Calculated properties

Cd (0001) on a RbLaSe2 (0001) substrate by r2SCAN+rVV10 -> shortest distance across 3.50 Å, interface dipole 1.55 eV
CuCl (100) on a ZnGeP2 (100) substrate, lattice match 2 by r2SCAN+rVV10 -> shortest distance across 2.17 Å
NbRu (101) on a Cu2HgSiTe4 (001) substrate by r2SCAN+rVV10 -> shortest distance across 2.58 Å, interface dipole -0.11 eV
Ta5Ge3 (211) on a Th3N4 (0001) substrate by r2SCAN+rVV10 -> shortest distance across 1.96 Å, interface dipole 1.09 eV
TaNi3 (001) on a cubic GeTe (111) substrate by r2SCAN+rVV10 -> shortest distance across 2.24 Å, interface dipole 0.68 eV
CoGa (110) on a BeTe (110) substrate by r2SCAN+rVV10 -> shortest distance across 2.42 Å, interface dipole 0.946 eV
NbSi2 (10-10) on an AlInP2 (112) [zincblende (110)] substrate by r2SCAN+rVV10 -> shortest distance across 2.31 Å, interface dipole -1.19 eV
V (111) on a SnS2 (0001) substrate by r2SCAN+rVV10 -> shortest distance across 2.29 Å, interface dipole -1.63 eV